| compound | space group | case | functional | remark | surface energy σ [J m⁻²] |
|---|---|---|---|---|---|
| Mg3Be13N11 | P63/mmc | (0001) surface | PBEsol | - | 1.4 |
| Mg4CdSe5(11-21) slab | #156 | - | r2SCAN+rVV10 | may be polar | 0.6 |
| BiGeAsO6 | P312 | (11-22) surface | r2SCAN | - | 0.8 |
| BaSnO2S | P4/mmm | (102) surface | r2SCAN+rVV10 | - | 0.5 |
| ThWGe2(011) slab | #62 | - | r2SCAN+rVV10 | - | 1.6 |
| ZrTaN2(001) slab | #123 | - | r2SCAN+rVV10 | - | 1.8 |
| SrRuGe3(112) slab | #107 | - | r2SCAN | - | 1.0 |
| YTi2Al4 | I4/mmm | (101) surface, ending in 2 Al over Ti | r2SCAN | - | 1.6 |
| Ca2SnS4 | C2/m | (100) surface | r2SCAN+rVV10 | - | 0.1 |
| CdSiAsP(102) slab | #24 | - | r2SCAN+rVV10 | - | 0.9 |
| Pd3Zn2Al2(10-11) slab | #166 | 10.8 Å film | r2SCAN | - | 1.6 |
| rock-salt vanadium monohydride(110) slab | - | - | r2SCAN | - | 2.2 |